RbPu3I8 (R-3m) / r²SCAN+rVV10 / calculated energy gap for the semiconducting spin direction: 4.04 eV
monoclinic Cs3Rb2US6 (C2/m) / r²SCAN+rVV10 / calculated energy gap for the semiconducting spin direction: 1.59 eV